First-principles data

NaO₉Rb₂Ta₃ (space group P3̄m1) by r2SCAN → volume of the unit cell 193.3 Å³, number of atoms in the cell 15
GdSBr (space group P21/c) by r2SCAN+rVV10 → volume of the unit cell (12 atoms) 314.9 Å³
CoV (space group Pm3̄m) by MACE-MPA-0 (machine-learned potential) → volume of the unit cell 24.02 Å³, number of formula units Z 1, volume per atom 12.01 Å³
Mn₂Ni₅O₈ (space group Immm) by r2SCAN+U → volume of the unit cell (30 atoms) 297.3 Å³
AsCeORu (space group P4/nmm) by MACE-MPA-0 (machine-learned potential) → volume of the unit cell 134.5 Å³, number of atoms in the cell 8
Mg3GaN3 (space group R3m) by r2SCAN → volume of the unit cell (hexagonal axes) 254.3 Å³, number of formula units Z 3
InN₄Sc₃ (space group Cmmm) by PBEsol → volume of the unit cell 184.1 Å³, number of formula units Z 2
CoMo₂Ta₃ (space group P4/mmm) by HSE12 → volume of the unit cell 94.70 Å³, number of formula units Z 1, volume per atom 15.78 Å³